We ran r2SCAN on Ba2GaAl4Ge3 (P-4m2, tetragonal) and found that its E above hull is 104 meV atom⁻¹, its cohesive energy is 3.67 eV/atom, its DOS at EF is 0.32 per eV per atom, its unrenormalised electronic heat capacity coefficient is 7.5 mJ/(mol K²) and its crystal density is 4.84 g cm⁻³.

We ran r²SCAN+rVV10 on Cu2Se (C2/m) and found that its E above hull is 52 meV atom⁻¹, its cohesive energy is 3.76 eV/atom, its DOS at EF is 0.14 per eV per atom, its unrenormalised electronic heat capacity coefficient is 0.99 mJ/(mol K²) and its crystal density is 7.03 g cm⁻³. In experiments on Cu2Se (phase not stated), the cohesive energy is 3.34 eV per atom (heats of formation) and the density is 6.8 g/cm³.

When PdAu2Ga6 (Immm, orthorhombic) is calculated with r2SCAN, the E above hull is 0.0 meV atom⁻¹, the cohesive energy is 3.41 eV/atom, the DOS at EF is 0.36 per eV per atom, the unrenormalised electronic heat capacity coefficient is 7.56 mJ/(mol K²), the crystal density is 9.23 g cm⁻³ and the E_form (SOC) is -0.323 eV/atom.

When Pa3N4Se (P4/mmm, tetragonal) is calculated with r2SCAN, the E above hull is 0.0 meV atom⁻¹, the cohesive energy is 7.12 eV/atom, the DOS at EF is 0.19 per eV per atom, the unrenormalised electronic heat capacity coefficient is 3.60 mJ/(mol K²), the crystal density is 10.51 g cm⁻³ and the E_form (SOC) is -2.038 eV/atom.

We ran r2SCAN on La3Ga4Al4 (Immm, orthorhombic) and found that its E above hull is 0.0 meV atom⁻¹, its cohesive energy is 4.06 eV/atom, its DOS at EF is 0.31 per eV per atom, its unrenormalised electronic heat capacity coefficient is 8.1 mJ/(mol K²) and its crystal density is 5.40 g cm⁻³.

We ran r2SCAN on AgZn5Al4 (C2/m, monoclinic) and found that its E above hull is 46 meV atom⁻¹, its cohesive energy is 2.43 eV/atom, its DOS at EF is 0.29 per eV per atom, its unrenormalised electronic heat capacity coefficient is 6.7 mJ/(mol K²) and its crystal density is 5.85 g cm⁻³.

When Ta2NbAlB8 (P6/mmm, hexagonal) is calculated with r2SCAN, the E above hull is 72 meV atom⁻¹, the cohesive energy is 6.83 eV/atom, the DOS at EF is 0.24 per eV per atom, the unrenormalised electronic heat capacity coefficient is 6.8 mJ/(mol K²), the crystal density is 8.71 g cm⁻³ and the E_form (SOC) is -0.538 eV/atom.

We ran r2SCAN on Sr2NiPdAs4 (Amm2, orthorhombic) and found that its E above hull is 11 meV atom⁻¹, its cohesive energy is 3.82 eV/atom, its DOS at EF is 0.30 per eV per atom, its unrenormalised electronic heat capacity coefficient is 5.68 mJ/(mol K²) and its crystal density is 6.30 g cm⁻³.

When Y3Pd2Ge3 (Cmcm, orthorhombic) is calculated with r2SCAN, the E above hull is 5 meV atom⁻¹, the cohesive energy is 5.05 eV/atom, the DOS at EF is 0.27 per eV per atom, the unrenormalised electronic heat capacity coefficient is 5.12 mJ/(mol K²) and the crystal density is 7.09 g cm⁻³.

When Sc2RuC2 (P4/mbm, tetragonal) is calculated with r2SCAN, the E above hull is 72 meV atom⁻¹, the cohesive energy is 6.43 eV/atom, the DOS at EF is 0.22 per eV per atom, the unrenormalised electronic heat capacity coefficient is 2.55 mJ/(mol K²) and the crystal density is 6.26 g cm⁻³.

When CaAg2Ga5 (Immm) is calculated with r2SCAN, the E above hull is 90 meV atom⁻¹, the cohesive energy is 2.93 eV/atom, the DOS at EF is 0.25 per eV per atom, the unrenormalised electronic heat capacity coefficient is 4.72 mJ/(mol K²) and the crystal density is 6.47 g cm⁻³.

We ran r2SCAN on Ti6RhBi2 (P-62m, hexagonal) and found that its E above hull is 83 meV atom⁻¹, its cohesive energy is 4.54 eV/atom, its DOS at EF is 0.46 per eV per atom, its unrenormalised electronic heat capacity coefficient is 9.72 mJ/(mol K²), its crystal density is 7.90 g cm⁻³ and its E_form (SOC) is -0.282 eV/atom.

When CrFe (P4/nmm, tetragonal) is calculated with r2SCAN, the E above hull is 152 meV atom⁻¹, the cohesive energy is 3.92 eV/atom, the DOS at EF is 0.79 per eV per atom, the unrenormalised electronic heat capacity coefficient is 3.74 mJ/(mol K²) and the crystal density is 7.25 g cm⁻³.

When Sc7Au2Se2 (Imm2, orthorhombic) is calculated with r2SCAN, the E above hull is 32 meV atom⁻¹, the cohesive energy is 4.67 eV/atom, the DOS at EF is 0.69 per eV per atom, the unrenormalised electronic heat capacity coefficient is 17.9 mJ/(mol K²), the crystal density is 6.15 g cm⁻³ and the E_form (SOC) is -1.048 eV/atom.

When Ba2Al2Si3 (C2/m, monoclinic) is calculated with r2SCAN, the E above hull is 68 meV atom⁻¹, the cohesive energy is 3.97 eV/atom, the DOS at EF is 0.39 per eV per atom, the unrenormalised electronic heat capacity coefficient is 6.44 mJ/(mol K²) and the crystal density is 3.63 g cm⁻³.

We ran r²SCAN+rVV10 on N4I (Pna21, orthorhombic) and found that its E above hull is 31 meV atom⁻¹, its cohesive energy is 4.13 eV/atom, its DOS at EF is 0.05 per eV per atom, its unrenormalised electronic heat capacity coefficient is 0.55 mJ/(mol K²), its crystal density is 2.32 g cm⁻³ and its E_form (SOC) is -0.007 eV/atom.

We ran r2SCAN on CeFe4Al8 (I4/mmm, tetragonal) and found that its E above hull is 0.0 meV atom⁻¹, its cohesive energy is 4.31 eV/atom, its DOS at EF is 0.53 per eV per atom, its unrenormalised electronic heat capacity coefficient is 16.1 mJ/(mol K²) and its crystal density is 4.99 g cm⁻³.

When Hf6C5N (C2/m, monoclinic) is calculated with r2SCAN, the E above hull is 0.0 meV atom⁻¹, the cohesive energy is 8.02 eV/atom, the DOS at EF is 0.13 per eV per atom, the unrenormalised electronic heat capacity coefficient is 3.8 mJ/(mol K²), the crystal density is 12.83 g cm⁻³ and the E_form (SOC) is -1.267 eV/atom.

When Sc3Hf3NbN8 (R-3m, rhombohedral) is calculated with r2SCAN, the E above hull is 75 meV atom⁻¹, the cohesive energy is 6.95 eV/atom, the DOS at EF is 0.16 per eV per atom, the unrenormalised electronic heat capacity coefficient is 5.5 mJ/(mol K²), the crystal density is 8.08 g cm⁻³ and the E_form (SOC) is -1.884 eV/atom.

When SrRhPtGe2 (P4/nmm, tetragonal) is calculated with r2SCAN, the E above hull is 6 meV atom⁻¹, the cohesive energy is 4.98 eV/atom, the DOS at EF is 0.39 per eV per atom, the unrenormalised electronic heat capacity coefficient is 4.65 mJ/(mol K²), the crystal density is 9.20 g cm⁻³ and the E_form (SOC) is -0.838 eV/atom.

We ran r2SCAN on FeNiIrZn (I-4m2) and found that its E above hull is 10 meV atom⁻¹, its cohesive energy is 4.70 eV/atom, its DOS at EF is 0.36 per eV per atom, its unrenormalised electronic heat capacity coefficient is 3.40 mJ/(mol K²), its crystal density is 12.22 g cm⁻³ and its E_form (SOC) is -0.209 eV/atom.

We ran r2SCAN on TiAu4Al (Cmmm, orthorhombic) and found that its E above hull is 0.0 meV atom⁻¹, its cohesive energy is 4.09 eV/atom, its DOS at EF is 0.22 per eV per atom, its unrenormalised electronic heat capacity coefficient is 3.12 mJ/(mol K²), its crystal density is 14.43 g cm⁻³ and its E_form (SOC) is -0.458 eV/atom.

We ran r2SCAN on CeNiPH2 (P63/mmc, hexagonal) and found that its E above hull is 0.0 meV atom⁻¹, its cohesive energy is 4.21 eV/atom, its DOS at EF is 0.42 per eV per atom, its unrenormalised electronic heat capacity coefficient is 4.95 mJ/(mol K²) and its crystal density is 6.57 g cm⁻³.

When MnRh4Al5 (P4/mmm, tetragonal) is calculated with r2SCAN, the E above hull is 14 meV atom⁻¹, the cohesive energy is 5.28 eV/atom, the DOS at EF is 0.24 per eV per atom, the unrenormalised electronic heat capacity coefficient is 5.6 mJ/(mol K²) and the crystal density is 7.49 g cm⁻³.

We ran r2SCAN on Sr3Pt4In2 (C2/m) and found that its E above hull is 49 meV atom⁻¹, its cohesive energy is 4.51 eV/atom, its DOS at EF is 0.46 per eV per atom, its unrenormalised electronic heat capacity coefficient is 9.72 mJ/(mol K²), its crystal density is 9.48 g cm⁻³ and its E_form (SOC) is -0.818 eV/atom.

When Hf3Pd7 (C2/m) is calculated with r2SCAN, the E above hull is 52 meV atom⁻¹, the cohesive energy is 5.57 eV/atom, the DOS at EF is 0.49 per eV per atom, the unrenormalised electronic heat capacity coefficient is 11.5 mJ/(mol K²), the crystal density is 13.06 g cm⁻³ and the E_form (SOC) is -0.796 eV/atom.

When Ti2RhGa (Cmmm, orthorhombic) is calculated with r2SCAN, the E above hull is 69 meV atom⁻¹, the cohesive energy is 5.04 eV/atom, the DOS at EF is 0.63 per eV per atom, the unrenormalised electronic heat capacity coefficient is 5.96 mJ/(mol K²) and the crystal density is 7.37 g cm⁻³.

When Mg6GaSi2 (Immm, orthorhombic) is calculated with r2SCAN, the E above hull is 133 meV atom⁻¹, the cohesive energy is 2.55 eV/atom, the DOS at EF is 0.33 per eV per atom, the unrenormalised electronic heat capacity coefficient is 6.93 mJ/(mol K²) and the crystal density is 2.53 g cm⁻³.

When Zr6Al2P (P-62m, hexagonal) is calculated with r2SCAN, the E above hull is 15 meV atom⁻¹, the cohesive energy is 5.64 eV/atom, the DOS at EF is 0.77 per eV per atom, the unrenormalised electronic heat capacity coefficient is 16.38 mJ/(mol K²) and the crystal density is 5.70 g cm⁻³.

We ran r2SCAN on Sr3Au4Zn4 (Immm) and found that its E above hull is 0.0 meV atom⁻¹, its cohesive energy is 2.87 eV/atom, its DOS at EF is 0.49 per eV per atom, its unrenormalised electronic heat capacity coefficient is 12.8 mJ/(mol K²), its crystal density is 8.47 g cm⁻³ and its E_form (SOC) is -0.609 eV/atom.

When Sc5BiSb4 (Immm, orthorhombic) is calculated with r²SCAN+rVV10, the E above hull is 4 meV atom⁻¹, the cohesive energy is 4.56 eV/atom, the DOS at EF is 0.15 per eV per atom, the unrenormalised electronic heat capacity coefficient is 3.5 mJ/(mol K²), the crystal density is 6.00 g cm⁻³ and the E_form (SOC) is -1.073 eV/atom.

When WFe6Al5 (Cmmm, orthorhombic) is calculated with r2SCAN, the E above hull is 75 meV atom⁻¹, the cohesive energy is 4.64 eV/atom, the DOS at EF is 0.52 per eV per atom, the unrenormalised electronic heat capacity coefficient is 14.8 mJ/(mol K²), the crystal density is 7.43 g cm⁻³ and the E_form (SOC) is -0.143 eV/atom.